Cu4Al with silver occupying 6 out of 16 copper sites and bismuth occupying 1 out of 4 aluminum sites by r²SCAN (remark: it fails the test of stability) => ΔV/V on formation from the elements -3.23 %, energy of formation ΔEf 0.00151 eV/atom, E(compound) − E(competing phases) 0.12 eV/atom
DyZnPO [R-3m] by r²SCAN => Cv(50 K) 21.6 J/(mol K), Cv(100 K) 47.6 J/(mol K), Cv(200 K) 76.0 J/(mol K), Cv(298 K) 87.2 J/(mol K), Cv(600 K) 96.4 J/(mol K), Cv(1000 K) 98.4 J/(mol K)
Zr5Al3N [P63/mcm] by r2SCAN, harmonic, at constant volume => harmonic phonon specific heat Cph at 298 K using the r2SCAN functional 200.7 J/(mol K)
Hf2GaN [P63/mmc] by r²SCAN => energy above the convex hull 46 meV atom⁻¹, crystal binding energy relative to isolated atoms 6.30 eV atom⁻¹, DOS(EF) 0.29 per eV per atom, unrenormalized Sommerfeld coefficient γ0 2.72 mJ/(mol K²), ρ_calc 11.9 g/cm³, DFT+SOC formation energy -1.216 eV atom⁻¹
MnIrGa [P-62m] by r²SCAN => energy above the convex hull 0.0 meV atom⁻¹, crystal binding energy relative to isolated atoms 4.90 eV atom⁻¹, DOS(EF) 0.40 per eV per atom, unrenormalized Sommerfeld coefficient γ0 2.82 mJ/(mol K²), ρ_calc 12.08 g/cm³, DFT+SOC formation energy -0.493 eV atom⁻¹
CrCo [Cm] by r²SCAN => energy above the convex hull 240 meV atom⁻¹, crystal binding energy relative to isolated atoms 3.87 eV atom⁻¹, DOS(EF) 1.11 per eV per atom, unrenormalized Sommerfeld coefficient γ0 5.22 mJ/(mol K²), ρ_calc 7.87 g/cm³
Zr13Co2 [P-1] by r²SCAN => energy above the convex hull 85 meV atom⁻¹, crystal binding energy relative to isolated atoms 5.56 eV atom⁻¹, DOS(EF) 0.99 per eV per atom, unrenormalized Sommerfeld coefficient γ0 35.1 mJ/(mol K²), ρ_calc 6.66 g/cm³
BaFeCoP2 [I-4m2] by PBEsol+DMFT => Sommerfeld coefficient γ 5.540 mJ/(mol K²)
CaIr2Ga2 [P4/nmm] by r²SCAN => energy above the convex hull 0.0 meV atom⁻¹, crystal binding energy relative to isolated atoms 5.06 eV atom⁻¹, DOS(EF) 0.32 per eV per atom, unrenormalized Sommerfeld coefficient γ0 3.70 mJ/(mol K²), ρ_calc 10.31 g/cm³, DFT+SOC formation energy -0.639 eV atom⁻¹
V2Mo5Cr [Pbam] by r²SCAN => energy above the convex hull 71 meV atom⁻¹, crystal binding energy relative to isolated atoms 5.15 eV atom⁻¹, DOS(EF) 0.44 per eV per atom, unrenormalized Sommerfeld coefficient γ0 8.32 mJ/(mol K²), ρ_calc 9.01 g/cm³
Fe3Co2Ga3 [R3m] by r²SCAN => energy above the convex hull 120 meV atom⁻¹, crystal binding energy relative to isolated atoms 4.06 eV atom⁻¹, DOS(EF) 0.52 per eV per atom, unrenormalized Sommerfeld coefficient γ0 9.84 mJ/(mol K²), ρ_calc 8.48 g/cm³
D019 Ti3Sn [P63/mmc], uniaxial strain ε = -0.75% along [0001] by PBEsol+DMFT => Sommerfeld coefficient γ 15.268 mJ/(mol K²)
Sc2GaS4 [Fd-3m] by r²SCAN => energy above the convex hull 65 meV atom⁻¹, crystal binding energy relative to isolated atoms 4.97 eV atom⁻¹, DOS(EF) 0.27 per eV per atom, unrenormalized Sommerfeld coefficient γ0 4.48 mJ/(mol K²), ρ_calc 3.33 g/cm³
ordered Ba0.5Sr0.5In2 [Imm2] by r²SCAN => energy above the convex hull 17 meV atom⁻¹, crystal binding energy relative to isolated atoms 2.86 eV atom⁻¹, DOS(EF) 0.20 per eV per atom, unrenormalized Sommerfeld coefficient γ0 1.41 mJ/(mol K²), ρ_calc 6.04 g/cm³
Mg3In [Pmmm] by r²SCAN => energy above the convex hull 31 meV atom⁻¹, crystal binding energy relative to isolated atoms 1.96 eV atom⁻¹, DOS(EF) 0.35 per eV per atom, unrenormalized Sommerfeld coefficient γ0 3.28 mJ/(mol K²), ρ_calc 3.45 g/cm³
AcBeUN3 [P21/m] by r²SCAN => energy above the convex hull 32 meV atom⁻¹, crystal binding energy relative to isolated atoms 5.93 eV atom⁻¹, DOS(EF) 0.13 per eV per atom, unrenormalized Sommerfeld coefficient γ0 1.86 mJ/(mol K²), ρ_calc 9.44 g/cm³, DFT+SOC formation energy -1.419 eV atom⁻¹
ZrNi3P2 [C2/m] by r²SCAN => energy above the convex hull 47 meV atom⁻¹, crystal binding energy relative to isolated atoms 5.32 eV atom⁻¹, DOS(EF) 0.48 per eV per atom, unrenormalized Sommerfeld coefficient γ0 6.78 mJ/(mol K²), ρ_calc 7.27 g/cm³
Zr3FeGa3 [C2/m] by r²SCAN => energy above the convex hull 67 meV atom⁻¹, crystal binding energy relative to isolated atoms 4.88 eV atom⁻¹, DOS(EF) 0.51 per eV per atom, unrenormalized Sommerfeld coefficient γ0 8.33 mJ/(mol K²), ρ_calc 7.05 g/cm³
ordered Ba0.5Ca0.5Mn2P2 [Pm] by PBEsol+DMFT => Sommerfeld coefficient γ 59.30 mJ/(mol K²)
La2ScPt3Al4 [P-4m2] by r²SCAN => energy above the convex hull 110 meV atom⁻¹, crystal binding energy relative to isolated atoms 5.33 eV atom⁻¹, DOS(EF) 0.66 per eV per atom, unrenormalized Sommerfeld coefficient γ0 15.6 mJ/(mol K²), ρ_calc 8.19 g/cm³, DFT+SOC formation energy -1.000 eV atom⁻¹
CsCl-type RhIn [Pm-3m], +0.5% biaxial strain in the (110) plane by PBEsol+DMFT => Sommerfeld coefficient γ 4.200 mJ/(mol K²)
La(SeO3)F [P21/m] by r²SCAN => vibrational entropy at 50 K 23.4 J/(mol K), vibrational entropy at 100 K 61.2 J/(mol K), vibrational entropy at 200 K 122.4 J/(mol K), vibrational entropy at 298 K 168.0 J/(mol K), vibrational entropy at 600 K 260.4 J/(mol K), vibrational entropy at 1000 K 333.6 J/(mol K)
Y3Co2Zn [P4/mmm] by PBEsol+DMFT => Sommerfeld coefficient γ 19.494 mJ/(mol K²)
NiPdAl2 [P21] by PBEsol+DMFT => Sommerfeld coefficient γ 3.216 mJ/(mol K²)